First-principles data

crystal	symmetry	method	percentage of magnetic-ion-derived states at the poorer edge of the DMFT gap Eg, reported as 0 if Eg is zero or set by a wide band [%]	average long-lived magnetic moment of the Mn atoms from DMFT [μB]
MnGa2	P4/mmm	r2SCAN+DMFT at 600 K with a fixed double counting	0.00	2.53